1. LiErO2 (I41/amd): DFT-r2SCAN (remark: 4f moments left out) magnetic moment per atom 0.0 μ_B/atom
2. intermetallic Au2CuIn (P-6m2): DFT-r2SCAN heat of formation 0.0 eV per atom
3. MnOs (Pmma): DFT-r2SCAN calculated energy gap 0.0 eV
4. CsNaCu6S4 (Cmcm): DFT-r2SCAN magnetic moment per atom 0.0 μ_B/atom
5. Bi2Sb2S3Te2Se (Cm): PBE+D3(BJ) cell length a 14.81 angstrom, b-axis length 4.029 angstrom, unit-cell edge length c 9.085 angstrom, crystal density 6.711 g/cc, mean nearest-neighbour (NN) spacing 2.706 angstrom, lattice angle β of the conventional cell 94.49 °
6. MgBr2 (magnesium bromide) (P-3m1): DFT-HSE06 calculated smallest valence-to-conduction band separation at the same k-point 5.58 eV; vs experimental value: band gap = 8.2 eV
7. intermetallic CuWAl6 (P4/mmm): DFT-r2SCAN near-Fermi-level density of states (DOS, window half-width ≈ 0.2 eV) 0.580 states/eV per atom, isotropic shear modulus μ (Hill approximation) 31.00 GPa, aggregate Young's modulus Y (VRH) 85.86 GPa, C11 172.2 GPa, C12 122.2 GPa, C13 85.58 GPa
8. CuReO4 (F-43m), no spin: DFT-r2SCAN cell volume per atom 26 Å³ per atom
9. HfTi3B8 (hafnium titanium boride) (P6/mmm): DFT-PBEsol near-Fermi-level density of states (DOS, window half-width ≈ 0.4 eV) 0.128 states/eV per atom, isotropic shear modulus μ (Hill approximation) 262.2 GPa, aggregate Young's modulus Y (VRH) 590.9 GPa, C11 657.3 GPa, C12 68.32 GPa, C13 117.3 GPa
10. Ga3In2As3Sb2 (Cm), neutral V(As) defect (site 3 of 3), supercell of 30 atoms: DFT-HSE06 (remark: doubtful: the moment doesn't fit the electron count, so bands are partly filled on this k-mesh) calculated energy separation between the highest filled and lowest empty states 0.000 eV, total spin moment ms of the cell 1.459 Bohr magnetons, largest local magnetic moment (spin contribution) 0.125 Bohr magnetons
11. intermetallic ZrBe13 (Fm-3c): DFT-r2SCAN flat-surface absorptance averaged over the solar spectrum 46 %, −ε′/ε″ (555 nm) 0.00, reflectance (555 nm) 48 %, visible light transmission (VLT) at 10 nm film thickness 24 %, polarization contrast in reflectance at 555 nm 0 points, principal plasma energy ratio ħω_p,mid/ħω_p,max 1
12. intermetallic UNiBi2 (P4/nmm): DFT-PBEsol heat of formation 0.0 eV per atom